Simulation summary

Within PET-OMat-S (machine-learned potential), orthorhombic ScIrGa<sub>2</sub> intermetallic (Cmcm) (P = 4.5 GPa) is found to have a lowest optical phonon at the zone centre (negative if imaginary) of 71.96 cm⁻¹.
AcOH (R-3m) was studied in r2SCAN, where its lowest optical phonon at the zone centre (negative if imaginary) equals 75.96 cm⁻¹, its mean electronic relative permittivity equals 4.043, its long-wavelength refractive index (mean over directions) equals 2.011 and its birefringence (extraordinary less ordinary index) equals -0.004.
cubic NaLuRuH<sub>6</sub> (sodium lutetium ruthenium hydride) (F-43m) (shear strain of +6.75% between the [110] and [001] directions) was studied in r2SCAN, where its lowest optical phonon at the zone centre (negative if imaginary) equals 120.4 cm⁻¹, its mean electronic relative permittivity equals 4.991 and its long-wavelength refractive index (mean over directions) equals 2.234.
Within r2SCAN, Cs2AgIrCl6 (P-3m1) is found to have a lowest optical phonon at the zone centre (negative if imaginary) of 40.29 cm⁻¹.